Computed values

| Crystal | Symmetry | Theory | Result |
|---|---|---|---|
| C40H24N6O8Zn2 | P-1 | r2SCAN+rVV10 shifted to the HSE06 gap | refractive index at 589 nm in a direction 27° from the a axis 1.63; index of refraction at 589 nm for light polarized 19° from the c-axis 2.06; n (λ = 589 nm, E at 36° to b) 2.17 |
| Li2PbCuF8 | Cmmm | r2SCAN shifted to the HSE06 gap | a-axis refractive index at 589 nm 1.59; refractive index for 589 nm light polarised parallel to the b-axis 1.50; refractive index nc at 589 nm 1.58 |
| CaZnO2 | Pna21 | r2SCAN shifted to the HSE06 gap | a-axis refractive index at 589 nm 1.88; refractive index for 589 nm light polarised parallel to the b-axis 1.85; refractive index nc at 589 nm 1.84 |
| SrAgSbTe3 | P21/m | r2SCAN+rVV10 shifted to the HSE06 gap | RI (589 nm, ⊥ bc plane) 4.40; refractive index for 589 nm light polarised parallel to the b-axis 4.70; refractive index nc at 589 nm 4.92 |
| Fr2Li2CoO4 | P-1 | r2SCAN+U shifted to the HSE06 gap | n (λ = 589 nm, E at 30° to b) 1.94; refractive index at 589 nm in a direction 30° from the a axis 1.99; index of refraction at 589 nm for light polarized 28° from the c-axis 2.02 |
| KBaMnCl5 | C2/c | r2SCAN+U+rVV10 shifted to the HSE06 gap | refractive index at 589 nm in a direction 6° from the a axis 1.61; refractive index n for 589 nm light polarised almost normal to the a–b plane 1.62; refractive index for 589 nm light polarised parallel to the b-axis 1.63 |
| K2CdNpS4 | P2/m | r2SCAN+rVV10 shifted to the HSE06 gap | index of refraction at 589 nm for light polarized 30° from the c-axis 2.23; refractive index for 589 nm light polarised parallel to the b-axis 2.42; refractive index at 589 nm in a direction 11° from the a axis 2.47 |
| Rb2Yb2BiP | P4mm | r2SCAN+rVV10 shifted to the HSE06 gap | index of refraction at 589 nm for light polarized perpendicular to the c-axis 2.51; refractive index nc at 589 nm 2.66 |
| SrAgPoF | P4/nmm | r2SCAN shifted to the HSE06 gap + SOC | index of refraction at 589 nm for light polarized perpendicular to the c-axis 2.98; refractive index nc at 589 nm 3.04 |
| K2UI5 | Pnma | r2SCAN+U shifted to the HSE06 gap | a-axis refractive index at 589 nm 2.03; refractive index for 589 nm light polarised parallel to the b-axis 2.06; refractive index nc at 589 nm 2.07 |
| MgMn4Si8O22 | P1 | r2SCAN+U shifted to the HSE06 gap | n (λ = 589 nm, E at 30° to b) 1.64; refractive index at 589 nm in a direction 57° from the a axis 1.83; index of refraction at 589 nm for light polarized 16° from the c-axis 2.33 |
| K2BaThTe4 | P2/m | r2SCAN+rVV10 shifted to the HSE06 gap | index of refraction at 589 nm for light polarized 35° from the c-axis 2.52; refractive index for 589 nm light polarised parallel to the b-axis 2.76; refractive index at 589 nm in a direction 16° from the a axis 2.77 |
| GdYbS3 | Cmcm | r2SCAN shifted to the HSE06 gap | a-axis refractive index at 589 nm 1.56; refractive index for 589 nm light polarised parallel to the b-axis 2.42; refractive index nc at 589 nm 1.56 |
| CaAg2NpS4 | I-4m2 | r2SCAN shifted to the HSE06 gap | index of refraction at 589 nm for light polarized perpendicular to the c-axis 2.75; refractive index nc at 589 nm 2.76 |
| Li3SrTcN3 | R-3 | r2SCAN shifted to the HSE06 gap | index of refraction at 589 nm for light polarized perpendicular to the c-axis 3.02; refractive index nc at 589 nm 3.23 |
| double perovskite Sr2HoNbO6 | - | r2SCAN shifted to the HSE06 gap | refractive index n for 589 nm light polarised almost normal to the a–b plane 2.05; refractive index for 589 nm light polarised parallel to the b-axis 2.05; refractive index at 589 nm in a direction 10° from the a axis 2.06 |
| C5H8O7P2S2 | C2/c | r2SCAN+rVV10 shifted to the HSE06 gap | index of refraction at 589 nm for light polarized 34° from the c-axis 1.64; refractive index for 589 nm light polarised parallel to the b-axis 1.90; refractive index at 589 nm in a direction 44° from the a axis 1.91 |
| Ga2Te5 | I4/m | r2SCAN+rVV10 shifted to the HSE06 gap | index of refraction at 589 nm for light polarized perpendicular to the c-axis 5.76; refractive index nc at 589 nm 3.77 |
| YAgMo2O8 | C2/m | r2SCAN shifted to the HSE06 gap | refractive index for 589 nm light polarised parallel to the b-axis 2.30; index of refraction at 589 nm for light polarized 5° from the c-axis 2.32; refractive index at 589 nm for light polarized almost perpendicular to the bc plane 2.42 |
| Li5PtO4 | P-1 | r2SCAN shifted to the HSE06 gap | refractive index n for 589 nm light polarised almost normal to the a–b plane 2.10; refractive index at 589 nm in a direction 35° from the a axis 1.55; n (λ = 589 nm, E at 43° to b) 1.89 |
| K2Li2NpTe4 | C2/m | r2SCAN+rVV10 shifted to the HSE06 gap | index of refraction at 589 nm for light polarized 31° from the c-axis 2.31; refractive index at 589 nm in a direction 52° from the a axis 2.62; n (λ = 589 nm, E at 28° to b) 2.72 |
| K2ScP2S7 | P-1 | r2SCAN+rVV10 shifted to the HSE06 gap | n (λ = 589 nm, E at 41° to b) 2.18; index of refraction at 589 nm for light polarized 52° from the c-axis 2.30; refractive index at 589 nm in a direction 40° from the a axis 2.33 |
| Ba2PbYCu3O7 | Cm | r2SCAN shifted to the HSE06 gap | RI (589 nm, ⊥ bc plane) 2.15; refractive index nc at 589 nm 2.56; refractive index for 589 nm light polarised parallel to the b-axis 2.57 |
| Ga2BiP | I-42d | r2SCAN+rVV10 shifted to the HSE06 gap | index of refraction at 589 nm for light polarized perpendicular to the c-axis 5.29; refractive index nc at 589 nm 4.98 |
| C17H10F5FeNO | P21 | r2SCAN+rVV10 shifted to the HSE06 gap | refractive index at 589 nm for light polarized almost perpendicular to the bc plane 1.78; index of refraction at 589 nm for light polarized 6° from the c-axis 1.86; refractive index for 589 nm light polarised parallel to the b-axis 2.04 |
| Na3CoSc3O8 | R-3m | r2SCAN+U shifted to the HSE06 gap | index of refraction at 589 nm for light polarized perpendicular to the c-axis 2.15; refractive index nc at 589 nm 1.91 |
| CdFeF5 | C2/c | r2SCAN+U shifted to the HSE06 gap | index of refraction at 589 nm for light polarized 4° from the c-axis 1.53; n (λ = 589 nm, E at 4° to b) 1.55; RI (589 nm, ⊥ bc plane) 1.59 |
| Co7(TeO3)4Br6 | C2/c | r2SCAN+U shifted to the HSE06 gap | RI (589 nm, ⊥ bc plane) 2.01; refractive index for 589 nm light polarised parallel to the b-axis 2.06; refractive index nc at 589 nm 2.10 |
| InNpSnCl6 | P-31c | r2SCAN+rVV10 shifted to the HSE06 gap | index of refraction at 589 nm for light polarized perpendicular to the c-axis 1.95; refractive index nc at 589 nm 1.89 |
| Cu2In2O5 | Pna21 | r2SCAN shifted to the HSE06 gap | a-axis refractive index at 589 nm 2.30; refractive index for 589 nm light polarised parallel to the b-axis 2.13; refractive index nc at 589 nm 2.29 |
| Tl3GeF7 | Cm | r2SCAN+rVV10 shifted to the HSE06 gap | RI (589 nm, ⊥ bc plane) 1.77; refractive index for 589 nm light polarised parallel to the b-axis 1.82; refractive index nc at 589 nm 1.85 |
| Yb(OH)2Cl | Pnma | r2SCAN+rVV10 shifted to the HSE06 gap | a-axis refractive index at 589 nm 1.81; refractive index for 589 nm light polarised parallel to the b-axis 1.82; refractive index nc at 589 nm 1.78 |